- GaAsS3Se [P1]: DFT-LDA volume of the conventional unit cell (Z = 1) 135.1 Å³
- LiRhPtAs [P4/nmm, no. 129]: r2SCAN meta-GGA volume of the conventional unit cell (8 atoms) 108.7 Å³, volume per atom 13.59 Å³
- Ag2Pb2BrCl5 [Cm, no. 8]: PET-MAD-S 1.6 (machine-learned potential) volume of the conventional unit cell (20 atoms) 663.4 Å³
- Ag5Cu [P4/mmm, no. 123]: DFT (PBEsol) volume of the conventional unit cell (6 atoms) 94.64 Å³
- Na2AgCuI4 [P-42m, no. 111]: DFT (PBEsol) volume of the conventional unit cell (8 atoms) 286.9 Å³
- In6N2PAs3 [P3m1, no. 156]: r2SCAN meta-GGA volume of the conventional unit cell 280.6 Å³, number of atoms in the cell 12
- Ca2AuPd [Fm-3m, no. 225]: r2SCAN meta-GGA volume of the conventional unit cell 360.5 Å³, number of atoms in the cell 16
- Cs2SnI2Br4 [I4/mmm, no. 139]: r²SCAN+rVV10 volume of the conventional unit cell 681.5 Å³, number of formula units Z 2, volume per atom 37.86 Å³
- PbGeSeTe [R3m, no. 160]: DFT (PBE) volume of the conventional unit cell (hexagonal axes) 354.8 Å³, number of formula units Z 3
- Rb2KInI4 [P2/m, no. 10]: PET-OMat-S (machine-learned potential) volume of the conventional unit cell (Z = 1) 390.4 Å³
- KTh2Si6 [P6/mmm]: DFT (PBE) volume of the conventional unit cell (9 atoms) 200.4 Å³
- LaBiO4 [C2/c]: r2SCAN meta-GGA volume of the conventional unit cell (Z = 4) 356.6 Å³, volume per atom 14.86 Å³
- SrLaFeMoO6 [P-42c, no. 112]: r²SCAN+U volume of the conventional unit cell (20 atoms) 249.6 Å³
- Ba2CuO2Br [R-3m]: r2SCAN meta-GGA volume of the conventional unit cell (hexagonal axes) 470.3 Å³, number of formula units Z 3
- ZrTiMoN3 [P312]: mBEEF volume of the conventional unit cell (12 atoms) 127.0 Å³
- Rb2Al2Sb2O7 [P-3m1, no. 164]: r2SCAN meta-GGA volume of the conventional unit cell 235.2 Å³, number of formula units Z 1, volume per atom 18.09 Å³
- Cs2Ga2BrCl5 [P1, no. 1]: DFT (PBEsol) volume of the conventional unit cell (10 atoms) 344.6 Å³
- Mg3SbAs [C2/m, no. 12]: r²SCAN+rVV10 volume of the conventional unit cell (Z = 4) 520.0 Å³, volume per atom 26.00 Å³
- Mg3Cu6Al2Ga [C2/m]: r2SCAN meta-GGA volume of the conventional unit cell 332.1 Å³, number of formula units Z 2
- NbGaPd2 [F222, no. 22]: DFT (PBEsol) volume of the conventional unit cell (16 atoms) 242.2 Å³
- AlN: DFT-LDA volume of the conventional unit cell 41.08 Å³, number of atoms in the cell 4, volume per atom 10.27 Å³
- GaP [I-4m2, no. 119]: DFT (PBE) volume of the conventional unit cell 66.87 Å³, number of atoms in the cell 4, volume per atom 16.72 Å³
- Ca3Hg2 [P4/mbm, no. 127]: r2SCAN meta-GGA volume of the conventional unit cell 301.6 Å³, number of formula units Z 2
- Hf2NbFe8Al [P3m1, no. 156]: r2SCAN meta-GGA volume of the conventional unit cell (Z = 1) 165.1 Å³
- WC-type ZrTe: PET-MAD-S 1.6 (machine-learned potential) volume of the conventional unit cell 48.77 Å³, number of formula units Z 1
- Mn2B3 [P63/mmc]: r2SCAN meta-GGA volume of the conventional unit cell 79.06 Å³, number of atoms in the cell 10
- SrZnHgAl2 [Cmcm, no. 63]: BLYP volume of the conventional unit cell (Z = 4) 471.8 Å³
- AlB7N8 [Cmm2, no. 35]: MACE-MPA-0+D3(BJ) (machine-learned potential) (remark: doubtful: it relaxed to a cell whose proportions differ from the given one's by over 8%) volume of the conventional unit cell (Z = 2) 329.5 Å³, volume per atom 10.30 Å³
- WMn2FeP4 [Cc, no. 9]: r2SCAN meta-GGA volume of the conventional unit cell (32 atoms) 428.8 Å³
- Pb(HF2)F3 [C2/c]: r²SCAN+rVV10 volume of the conventional unit cell 346.1 Å³, number of formula units Z 4
- Fe2GeO4 [Fd-3m]: r²SCANh volume of the conventional unit cell (Z = 8) 590.8 Å³, volume per atom 10.55 Å³
- TiPdSi2 [Pmc2_1, no. 26]: DFT (PBEsol) volume of the conventional unit cell (8 atoms) 116.2 Å³